| Crystal | Symmetry | System | Method | Result |
|---|---|---|---|---|
| RuAu2Br6 | C2/c, no. 15 | - | r²SCAN+rVV10 | number of electrons in occupied 5d states per Au atom 9.7; gold 5d band centre (filled states only, Fermi level at zero) -2.77 eV; number of electrons in occupied 4d states per Ru atom 6.6; ruthenium 4d band centre (filled states only, Fermi level at zero) -3.08 eV; number of electrons in occupied 4p states per Br atom 5.2; bromine 4p band centre (filled states only, Fermi level at zero) -3.01 eV |
| Cd2SnPb3Te6 | P3m1, no. 156 | - | HSE06 | calculated bandgap energy 0.34 eV |
| HgCdO2 | R-3m | (01-12) surface, ending in O over HgCd, from the bulk band edges | HSE06 | conduction band minimum below the vacuum level 4.36 eV |
| ZnBaOSe | Cmcm, no. 63 | - | r²SCAN shifted to the HSE06 gap | refractive index along the a axis at 589 nm 2.44; b-axis refractive index at 589 nm 2.31; nc(589 nm) 2.22 |
| orthorhombic Zr2WO12P2 | - | - | r2SCAN | Fröhlich polaron constant α of conduction electrons 7.37; average energy of the polar longitudinal-optic modes 78 meV |
| VYF5 | C2/c, no. 15 | at 300 kelvin | r²SCAN+U | κL along a in a single 100 nm grain 4.2 W m-1 K-1; lattice thermal conductivity κL of an individual 100 nm crystallite along the b axis 2.1 W m-1 K-1; c-axis lattice thermal conductivity of a single 100 nm grain 2.7 W m-1 K-1 |
| Sr4RhCl3 | P2/c | - | r²SCAN+rVV10 | number of electrons in occupied 4d states per Rh atom 9.1; rhodium 4d band centre (filled states only, Fermi level at zero) -1.95 eV; number of electrons in occupied 3p states per Cl atom 5.8; chlorine 3p band centre (filled states only, Fermi level at zero) -6.62 eV |
| AlZnAg2F7 weberite | - | - | r2SCAN | ⟨V_Bader⟩(Ag) 19.2 Å^3; ⟨V_Bader⟩(Zn) 8.3 Å^3; ⟨V_Bader⟩(Al) 3.0 Å^3; ⟨V_Bader⟩(F) 12.7 Å^3 |
| ZnCa2N2 | I4/mmm, no. 139 | Li_Zn, at the chemical potential limit most favorable to the defect | r²SCAN with HSE06 band edges | energy of defect formation with the Fermi level at the gap centre 0.92 eV |
| GaAgCa2F8 | Cmmm, no. 65 | - | HSE06 | calculated minimum direct energy gap 4.77 eV; calculated Eg (with SOC) 4.43 eV |
| Ir4Nb3Ti | P4/mmm, no. 123 | - | PBEsol with spin–orbit coupling | phonon energy at 50% accumulation of the 77 K electrical resistivity 8.3 meV |
| Y4CN | Imma | - | r2SCAN | ρ(300 K) 54.0 μΩ·cm |